compound  space group  method  result
CaZrO3  No. 148  GGA-PBEsol  cell volume (hexagonal axes) 403.4 Å³; number of atoms in the cell 30; volume per atom 13.45 Å³
Si5Ge3C2  Cm  r²SCAN  cell volume V 329.6 Å³; number of formula units Z 2; volume per atom 16.48 Å³
SnGe4C2Si  I-4  HSE  cell volume 276.4 Å³; number of atoms in the cell 16; volume per atom 17.27 Å³
BaSc4Au3In  No. 129  r²SCAN  unit cell volume (Z = 2) 439.7 Å³
MoNi2Sn  No. 225  MACE-MPA-0 (machine-learned potential)  volume of the conventional unit cell (16 atoms) 227.2 Å³
W2Zr3C5  No. 166  r²SCAN  conventional cell volume (hexagonal axes) 356.9 Å³; number of formula units Z 3
InAlNAs  No. 25  PET-OMat-S (machine-learned potential)  conventional cell volume (4 atoms) 75.13 Å³; volume per atom 18.78 Å³
MoRuAu  No. 42  N12  unit cell volume (12 atoms) 187.0 Å³